At the r²SCAN+U level, Ce₃NbO₆Cl₃ (P6₃/m) shows an energy above the hull (EAH) of 0.0 meV per atom, a density of states at the Fermi level of 0.92 per eV per atom, a Sommerfeld parameter γ from the bare DOS at EF of 28.1 mJ/(mol K²) and a mass per unit volume of 5.90 g/cm3.
According to r²SCAN, Sc₂Ni (Fd3̄m) has an energy above the hull (EAH) of 16 meV per atom, a cohesive energy (E_coh) of 4.56 eV per atom, a density of states at the Fermi level of 0.83 per eV per atom, a Sommerfeld parameter γ from the bare DOS at EF of 5.91 mJ/(mol K²) and a mass per unit volume of 4.50 g/cm3. Measurements on it find a Sommerfeld coefficient of 14.4 mJ/(mol K²) (fcc).